Computed values

compound & space group & case & functional & remark & result \\
\hline
Ra(OH)Cl & Pnma & - & r2SCAN meta-GGA & - & electron effective mass along the b axis 0.34 m_0; a-axis electron effective mass 0.34 m_0; electron effective mass along c 0.35 m_0 \\
Ni$_{5}$RuGa$_{6}$ & Cmmm & - & r2SCAN meta-GGA & - & free-carrier plasma energy without interband screening 4.88 eV; minimum unscreened plasma energy over polarizations 4.45 eV; energy of the lowest-lying plasmon 18.76 eV; −ε$_{1}$/ε$_{2}$ at 633 nm 0.15; solar absorptance of an opaque sample 41 %; luminous transmittance of a 10 nm thick film 37 % \\
Rb2KCaBr5 & Immm & - & r2SCAN+rVV10 & - & electron DOS effective mass 0.43 m_0; effective density of states for electrons at T = 300 K 7e+18 cm^-3; gap to the next-higher conduction band 1.09 eV; hole mass 1.8 m_0; density of states effective mass of holes 7.0 m_0; effective density of states for holes at T = 300 K 4.6e+20 cm^-3 \\
MgGa$_{2}$Se$_{4}$ & P2/m & - & r2SCAN+rVV10 & - & exfoliation energy 15.3 meV/Å² \\
BaMo$_{3}$O$_{10}$ & P2$_{1}$/c & substitutional manganese impurity at the molybdenum site, atomic position 4e: 0.35, 0.63, 0.41 & r2SCAN with HSE06 band edges & further charges may be stable & luminescence band width at 300 K for capture of an electron by the defect with charge +1 0.63 eV \\
Hf$_{2}$ZrN & Cmmm & - & r2SCAN meta-GGA & - & resistivity × MFP, worst axis 24.9 ×10⁻¹⁶ Ω m² \\
PbZrO$_{4}$ & I4$_{1}$/a & positive charge carriers (holes) & r2SCAN with spin–orbit coupling & - & maximum PF/τ at 300 K 8.7 ×10¹⁰ W/(m K² s); maximum PF/τ at 600 K 28 ×10¹⁰ W/(m K² s); maximum PF/τ at 900 K 38 ×10¹⁰ W/(m K² s) \\
BaBi$_{2}$O$_{4}$ & Fd$\bar{3}$m & using the BaLu$_{2}$O$_{4}$ cell parameters & TASK & - & electron band mass 0.48 m_0 \\
Cu$_{3}$Ag$_{5}$ & P4mm & - & r2SCAN meta-GGA & - & resistivity × MFP, worst axis 10.1 ×10⁻¹⁶ Ω m² \\
SrCuO2 & Cmcm & -1% uniaxial strain along [010] & HSE06 hybrid DFT & - & total magnetic moment per atom 0.25 Bohr magnetons per atom \\
Cd$_{2}$GeSe$_{4}$ & I$\bar{4}$2m & (001) in-plane biaxial strain of +1.6% & mTASK & - & calculated band gap 2.83 eV \\
CoAl$_{2}$ & P4/mmm & - & r2SCAN meta-GGA & - & 3d orbital population per Co atom (occupied states) 8.1; normalized first moment of the occupied Co 3d projected density of states about E$_{F}$ -2.16 eV; 3p orbital population per Al atom (occupied states) 2.2; normalized first moment of the occupied Al 3p projected density of states about E$_{F}$ -4.02 eV \\
MgSc$_{6}$Si$_{2}$Se$_{14}$ & P3 & - & r2SCAN meta-GGA & - & bulk elastic modulus 59 GPa \\
HgGa$_{2}$GeAs$_{4}$ & I$\bar{4}$2m & - & r2SCAN+rVV10 & - & total magnetic moment per atom 0.00 Bohr magnetons per atom \\
La$_{2}$Cu$_{2}$O$_{2}$SeS & P4mm & - & r2SCAN meta-GGA & signs depend on the cell's orientation & second harmonic generation (SHG) coefficient d$_{31}$ -1.15 pm/V; second harmonic generation (SHG) coefficient d$_{33}$ -0.80 pm/V \\
wurtzite GaN & P63mc & Sn on Ga's site next to a vacancy of N & HSE06 hybrid DFT & - & M$_{tot}$ (q = +2) 0 μ_B; M$_{tot}$ (q = +1) 1 μ_B; M$_{tot}$ (q = 0) 0 μ_B \\